According to PBEsol, Mg$_{3}$V$_{2}$O$_{8}$ (R$\bar{3}$m, #166) has a unit cell volume (hexagonal axes, Z = 3) of 427.5 Å³ and a volume per atom of 10.96 Å³. At the PBEsol level, Al$_{4}$N$_{3}$P (Amm2, #38) shows a unit cell volume (Z = 2) of 202.0 Å³. At the PBEsol level, Pd$_{6}$GeSi$_{2}$ (P$\bar{6}$, #174) shows a unit cell volume (Z = 1) of 127.9 Å³. According to SOGGA, RbAg$_{3}$F$_{6}$ (Cmmm, #65) has a unit cell volume of 332.6 Å³ and a number of formula units Z of 2. According to r²SCAN, Nb4GaC3 (P63/mmc) has a unit cell volume of 206.1 Å³ and a number of atoms in the cell of 16. At the r²SCAN level, SrBeO$_{2}$ (I$\bar{4}$2d, #122) shows a unit cell volume (16 atoms) of 179.8 Å³ and a volume per atom of 11.24 Å³. At the r²SCAN level, Ti5Ge2Si3 (P2/m) shows a unit cell volume (10 atoms) of 148.7 Å³. At the LDA level, Ti4CuAu3 (Pmm2) shows a unit cell volume (8 atoms) of 121.0 Å³. At the r2SCAN+rVV10 level, Zr3MoO9 (P-3) shows a unit cell volume of 386.6 Å³, a number of formula units Z of 2 and a volume per atom of 14.87 Å³. According to SCAN+rVV10, YTi$_{2}$AlC (P4/mmm, #123) has a unit cell volume of 85.72 Å³ and a number of atoms in the cell of 5. According to r²SCAN, antiperovskite Ni$_{3}$InN has a unit cell volume of 56.50 Å³ and a number of formula units Z of 1. According to r2SCAN+U, YCoMnF$_{7}$ (Pnma, #62) has a unit cell volume (40 atoms) of 509.6 Å³. At the r2SCAN+rVV10 level, YZr$_{2}$Te$_{3}$ (Amm2, #38) shows a unit cell volume of 307.8 Å³ and a number of atoms in the cell of 12. At the PBE level, FePtGeSi (P2$_{1}$, #4) (remark: doubtful) shows a unit cell volume of 113.3 Å³, a number of formula units Z of 2 and a volume per atom of 14.16 Å³. At the PBE level, ZrSi$_{4}$Ge$_{5}$ (I$\bar{4}$m2, #119) shows a unit cell volume (Z = 2) of 467.1 Å³. At the r²SCAN level, MoNiB$_{2}$ (Pnma, #62) shows a unit cell volume (Z = 4) of 147.5 Å³.